DFT results

InAlSe2 (I4/mcm, tetragonal) by r2SCAN+rVV10 → states at the Fermi level 0.053 per eV per atom
CoIr5 (Amm2) by r2SCAN meta-GGA → states at the Fermi level 0.98 per eV per atom
RhPdAgSn (F-43m) by r2SCAN meta-GGA → states at the Fermi level 0.57 per eV per atom
Zr3RuB7 (Cmcm) by r2SCAN meta-GGA → states at the Fermi level 0.31 per eV per atom